| formula | symmetry | case | functional | result |
|---|---|---|---|---|
| Al2CTe | #122 | T/K = 600 | r2SCAN | 50% quantile of the κL-weighted phonon frequency distribution for a 100 nm grain size 80 cm-1; 90% quantile of the κL-weighted phonon frequency distribution for a 100 nm grain size 276 cm-1 |
| PdBa6S5 | #12 | T/K = 600 | r2SCAN+rVV10 | 50% quantile of the κL-weighted phonon frequency distribution for a 100 nm grain size 44 cm-1; 90% quantile of the κL-weighted phonon frequency distribution for a 100 nm grain size 95 cm-1 |
| Ti(SO3)2 | P21/c | at 300 K | r2SCAN+U | 90% quantile of the κL-weighted phonon frequency distribution for a 100 nm grain size 391 cm-1 |
| orthorhombic RhLaO3 | - | T/K = 600 | r2SCAN | 50% quantile of the κL-weighted phonon frequency distribution for a 100 nm grain size 75 cm-1; 90% quantile of the κL-weighted phonon frequency distribution for a 100 nm grain size 236 cm-1 |
| PdMg2F8 | #12 | T/K = 600 | r2SCAN | 50% quantile of the κL-weighted phonon frequency distribution for a 100 nm grain size 76 cm-1; 90% quantile of the κL-weighted phonon frequency distribution for a 100 nm grain size 258 cm-1 |
| SrCuInSe3 | P21/m | at 300 K | r2SCAN+rVV10 | 50% quantile of the κL-weighted phonon frequency distribution for a 100 nm grain size 44 cm-1; 90% quantile of the κL-weighted phonon frequency distribution for a 100 nm grain size 120 cm-1 |
| KMgP | P4/nmm | at 600 K | r2SCAN | 50% quantile of the κL-weighted phonon frequency distribution for a 100 nm grain size 83 cm-1; 90% quantile of the κL-weighted phonon frequency distribution for a 100 nm grain size 232 cm-1 |
| Pr3WO6(BO3) | P63 | at 600 K | r2SCAN | 50% quantile of the κL-weighted phonon frequency distribution for a 100 nm grain size 48 cm-1; 90% quantile of the κL-weighted phonon frequency distribution for a 100 nm grain size 248 cm-1 |
| YLa3Rb4S8 | #166 | T/K = 600 | r2SCAN+rVV10 | 50% quantile of the κL-weighted phonon frequency distribution for a 100 nm grain size 48 cm-1; 90% quantile of the κL-weighted phonon frequency distribution for a 100 nm grain size 105 cm-1 |
| delafossite CoCuO2 | #166 | T/K = 600 | r2SCAN+U | 50% quantile of the κL-weighted phonon frequency distribution for a 100 nm grain size 200 cm-1; 90% quantile of the κL-weighted phonon frequency distribution for a 100 nm grain size 340 cm-1 |
| CrS2 | #160 | T/K = 600 | r2SCAN+rVV10 | 50% quantile of the κL-weighted phonon frequency distribution for a 100 nm grain size 128 cm-1; 90% quantile of the κL-weighted phonon frequency distribution for a 100 nm grain size 209 cm-1 |
| Ta3Si | P42/n | at 600 K | r2SCAN | 50% quantile of the κL-weighted phonon frequency distribution for a 100 nm grain size 76 cm-1; 90% quantile of the κL-weighted phonon frequency distribution for a 100 nm grain size 136 cm-1 |
| In4CdP4Se | #160 | T/K = 600 | r2SCAN+rVV10 | 50% quantile of the κL-weighted phonon frequency distribution for a 100 nm grain size 65 cm-1; 90% quantile of the κL-weighted phonon frequency distribution for a 100 nm grain size 112 cm-1 |
| CoCrS2 | P-4m2 | at 600 K | r2SCAN+rVV10 | 50% quantile of the κL-weighted phonon frequency distribution for a 100 nm grain size 68 cm-1; 90% quantile of the κL-weighted phonon frequency distribution for a 100 nm grain size 147 cm-1 |
| Ga2TeS2 | #109 | T/K = 600 | r2SCAN+rVV10 | 50% quantile of the κL-weighted phonon frequency distribution for a 100 nm grain size 37 cm-1; 90% quantile of the κL-weighted phonon frequency distribution for a 100 nm grain size 150 cm-1 |
| isokite (CaMgPO4F) | - | T/K = 300 | r2SCAN | 50% quantile of the κL-weighted phonon frequency distribution for a 100 nm grain size 154 cm-1; 90% quantile of the κL-weighted phonon frequency distribution for a 100 nm grain size 464 cm-1 |
| MnKP | #129 | T/K = 600 | r2SCAN | 50% quantile of the κL-weighted phonon frequency distribution for a 100 nm grain size 71 cm-1; 90% quantile of the κL-weighted phonon frequency distribution for a 100 nm grain size 134 cm-1 |
| AuFeO4 | #109 | T/K = 600 | r2SCAN+U | 50% quantile of the κL-weighted phonon frequency distribution for a 100 nm grain size 88 cm-1; 90% quantile of the κL-weighted phonon frequency distribution for a 100 nm grain size 180 cm-1 |
| Mn3Mg8O11 | #166 | T/K = 600 | r2SCAN+U | 50% quantile of the κL-weighted phonon frequency distribution for a 100 nm grain size 223 cm-1; 90% quantile of the κL-weighted phonon frequency distribution for a 100 nm grain size 395 cm-1 |
| Ru2FeBa3O9 | #194 | T/K = 600 | r2SCAN+U | 50% quantile of the κL-weighted phonon frequency distribution for a 100 nm grain size 64 cm-1; 90% quantile of the κL-weighted phonon frequency distribution for a 100 nm grain size 214 cm-1 |
| RuMgK2H6 | #164 | T/K = 300 | r2SCAN | 50% quantile of the κL-weighted phonon frequency distribution for a 100 nm grain size 79 cm-1; 90% quantile of the κL-weighted phonon frequency distribution for a 100 nm grain size 196 cm-1 |
| CaPF7 | #2 | T/K = 300 | r2SCAN | 50% quantile of the κL-weighted phonon frequency distribution for a 100 nm grain size 65 cm-1; 90% quantile of the κL-weighted phonon frequency distribution for a 100 nm grain size 337 cm-1 |
| CdK4As2 | #166 | T/K = 300 | r2SCAN+rVV10 | 50% quantile of the κL-weighted phonon frequency distribution for a 100 nm grain size 35 cm-1; 90% quantile of the κL-weighted phonon frequency distribution for a 100 nm grain size 88 cm-1 |
| W2CrLiO8 | #15 | T/K = 300 | r2SCAN+U | 50% quantile of the κL-weighted phonon frequency distribution for a 100 nm grain size 74 cm-1; 90% quantile of the κL-weighted phonon frequency distribution for a 100 nm grain size 296 cm-1 |
| Nd2CoPtO6 | P21/c | at 300 K | r2SCAN+U | 50% quantile of the κL-weighted phonon frequency distribution for a 100 nm grain size 65 cm-1; 90% quantile of the κL-weighted phonon frequency distribution for a 100 nm grain size 175 cm-1 |
| HgSrO2 | #166 | T/K = 600 | r2SCAN | 50% quantile of the κL-weighted phonon frequency distribution for a 100 nm grain size 49 cm-1; 90% quantile of the κL-weighted phonon frequency distribution for a 100 nm grain size 140 cm-1 |
| Y2TeO6 | P212121 | at 600 K | r2SCAN | 50% quantile of the κL-weighted phonon frequency distribution for a 100 nm grain size 63 cm-1; 90% quantile of the κL-weighted phonon frequency distribution for a 100 nm grain size 160 cm-1 |
| InFeTeO6 | #102 | T/K = 600 | r2SCAN+U | 50% quantile of the κL-weighted phonon frequency distribution for a 100 nm grain size 92 cm-1; 90% quantile of the κL-weighted phonon frequency distribution for a 100 nm grain size 219 cm-1 |
| CaNbF7 | P21/m | at 300 K | r2SCAN | 50% quantile of the κL-weighted phonon frequency distribution for a 100 nm grain size 77 cm-1; 90% quantile of the κL-weighted phonon frequency distribution for a 100 nm grain size 547 cm-1 |
| BaGa2SiS6 | P1 | at 600 K | r2SCAN | 50% quantile of the κL-weighted phonon frequency distribution for a 100 nm grain size 37 cm-1; 90% quantile of the κL-weighted phonon frequency distribution for a 100 nm grain size 217 cm-1 |
| brownmillerite GaScSr2O5 | - | T/K = 600 | r2SCAN | 50% quantile of the κL-weighted phonon frequency distribution for a 100 nm grain size 66 cm-1; 90% quantile of the κL-weighted phonon frequency distribution for a 100 nm grain size 386 cm-1 |
| SrB2S4 | #14 | T/K = 600 | r2SCAN | 50% quantile of the κL-weighted phonon frequency distribution for a 100 nm grain size 59 cm-1; 90% quantile of the κL-weighted phonon frequency distribution for a 100 nm grain size 322 cm-1 |